formula  symmetry  functional  result
Ag2CdGeSe3Te  Cm  r2SCAN meta-GGA  volume of the conventional unit cell 444.3 Å³; number of formula units Z 2; volume per atom 27.77 Å³
Nb4VW3  Pmmm  r2SCAN meta-GGA  volume of the conventional unit cell 133.6 Å³; number of atoms in the cell 8